Simulation summary

zirconium tungstate (space group P1̄) / r²SCAN+rVV10 / magnetic moment per formula unit: 0.00 μB
AuInI₄ (space group I4̄) / r²SCAN+rVV10 / magnetic moment per formula unit: 0.00 μB
Co₅GaBC (space group Imm2) / HSEsol (remark: doubtful: it relaxed to a cell whose proportions differ from the given one's by over 8%; another spin order may be lower) / magnetic moment per formula unit: 6.65 μB
CdI2-type hafnium diselenide / r²SCAN+D4 / magnetic moment per formula unit: 0.00 μB